Crystal; Space group; Method; Result; expt.
rhombohedral SrBiFeTiO₆; R3; Boltzmann equation in r²SCAN+U; "relative contribution of phonon coherences to the lattice thermal conductivity at 300 K (BTE, r2SCAN+U) 18.87 %; mean phonon Γ/ω at 300 K (r2SCAN+U BTE) 3.97 %"; -
hexagonal CuAlO₂ (copper(I) aluminate); P6₃/mmc; Boltzmann equation in r²SCAN+U; "relative contribution of phonon coherences to the lattice thermal conductivity at 300 K (BTE, r2SCAN+U) 4.78 %; κ_lat anisotropy ratio (max/min) at 300 K from BTE calculations using r2SCAN with a Hubbard U correction 1.49; lowest directional κ_L at 300 K (r2SCAN+U, phonon BTE) 52.37 W/(m·K); mean phonon Γ/ω at 300 K (r2SCAN+U BTE) 2.34 %; average lattice thermal conductivity at 300 K from the Boltzmann transport equation with r2SCAN+U 61.00 W/(m·K); average κ_lat (r2SCAN+U, 300 K, grain size 20 nm) 17.3 W/(m·K)"; CuAlO2 (delafossite, R-3m): thermal conductivity 3.5 W/(m K) (298 K)